FeCoSi [P3m1]
functional: r2SCAN
net moment: 3.0 μB/formula unit

CdHfRe2Fe2 [Pm, #6]
functional: r2SCAN
remark: another spin order may be lower
net moment: 4.01 μB/formula unit

MnZnTi2O6 [R3, #146]
functional: PBEsol
remark: other calculations of this phase find no net moment
net moment: 5.0 μB/formula unit

B2 CoFe [Pm-3m, #221]
functional: r2SCAN
net moment: 4.84 μB/formula unit

CeRuPO [P4/nmm, #129]
functional: PBEsol
net moment: 0.55 μB/formula unit

Pd5CuSn2 [Pbam, #55]
functional: PBEsol
net moment: 0.00 μB/formula unit

Rb2B10O14(OH)4·H2O [P-1, #2]
functional: r2SCAN
net moment: 0.00 μB/formula unit

RbAlS2 [C2/c, #15]
functional: r²SCAN+rVV10
net moment: 0.00 μB/formula unit

Ba2MnN3 [P-1]
functional: PBEsol
net moment: 0.00 μB/formula unit

CdBiSb [P1, #1]
functional: r²SCAN+rVV10
net moment: 0.00 μB/formula unit

Mo3MnAl2C2 [P3m1, #156]
functional: BEEF-vdW
net moment: 1.95 μB/formula unit

CuNi3 [Fmmm, #69]
functional: MS0
remark: another spin order may be lower
net moment: 2.09 μB/formula unit

KYCu2O4 [Amm2]
functional: LDA
remark: doubtful; another spin order may be lower
net moment: 0.69 μB/formula unit

Mg2InSbN4 [Pc, #7]
functional: r²SCAN+rVV10
net moment: 0.00 μB/formula unit

TiBiAl2O6 [R3, #146]
functional: WC
remark: another spin order may be lower
net moment: 1.0 μB/formula unit

Mn2Rh2BiSb [P-4m2, #115]
functional: HSE06
remark: another spin order may be lower
net moment: 8.05 μB/formula unit

La2ScIn [P21/m, #11]
functional: r2SCAN
net moment: 0.00 μB/formula unit

cesium chlorate [R3m, #160]
functional: r²SCAN0
net moment: 0.00 μB/formula unit

CuHgSeCl [Pbam, #55]
functional: r²SCAN+rVV10
net moment: 0.00 μB/formula unit

Ni5AuAg2 [Fmm2, #42]
functional: r2SCAN
remark: another spin order may be lower
net moment: 3.23 μB/formula unit

potassium amide [P21/m, #11]
functional: optB86b-vdW
net moment: 0.00 μB/formula unit

TiAl5 [P6322]
functional: AM05
net moment: 0.00 μB/formula unit

Ti5Co6Ni2Cu2In5 [I-4m2, #119]
functional: PBEsol
remark: the magnetic order is undecided
net moment: 1.55 μB/formula unit

La3ThO4F5 [P-43m, #215]
functional: r2SCAN
net moment: 0.00 μB/formula unit